Simulation summary

compound	method	remark	result
orthorhombic AlTaO₄(010)/orthorhombic GeS(100), fit 2	r2SCAN+rVV10 with HSE06 band edges	-	valence band offset of AlTaO₄ with respect to GeS -2.80 eV; conduction band offset of AlTaO₄ with respect to GeS 0.499 eV
Aea2 Si2CN4(100) on Fm-3m GeTe(110)	r2SCAN+rVV10 with HSE06 band edges	-	valence band offset of Si₂CN₄ with respect to GeTe -2.47 eV; conduction band offset of Si₂CN₄ with respect to GeTe 3.02 eV
cubic AlP(110)/orthorhombic InGaN₂(100) [wurtzite (11-20)]	r2SCAN+rVV10 with HSE06 band edges	-	valence band offset of AlP with respect to InGaN₂ 0.60 eV; conduction band offset of AlP with respect to InGaN₂ 1.27 eV
tetragonal SnO(001)/PuBr3-type DyCl₃(001)	r2SCAN+rVV10 with HSE06 band edges	4f levels left out	valence band offset of SnO with respect to DyCl₃ 4.36 eV; conduction band offset of SnO with respect to DyCl₃ -0.178 eV